NbW3CN3 (space group P3m1) | DFT-HSE06 | unit cell volume 82.29 Å³ | number of formula units Z 1
CuPtW (space group P-6m2) | SCAN+rVV10 | cell volume V 40.98 Å³ | number of atoms in the cell 3
PaTlNa2Te4 (space group P2/m) | r²SCAN+rVV10 | unit cell volume (Z = 1) 264.9 Å³ | volume per atom 33.11 Å³
AuRb5I4 (space group I4/mmm) | DFT-r2SCAN | cell volume 984.8 Å³ | number of atoms in the cell 20 | volume per atom 49.24 Å³
galena (PbS) (space group Fm-3m) | DFT-PBE | cell volume V (Z = 4) 216.9 Å³ | volume per atom 27.11 Å³
Ti2Nb3Se7Te3 (space group P3m1) | rev-vdW-DF2 | conventional cell volume 346.4 Å³ | number of atoms in the cell 15
CdCaSrSb2 (space group Cmc2_1) | r²SCAN+rVV10 | volume of the unit cell (20 atoms) 618.2 Å³
TiLiNaS3 (space group P2_1/m) | DFT-r2SCAN | cell volume (12 atoms) 220.9 Å³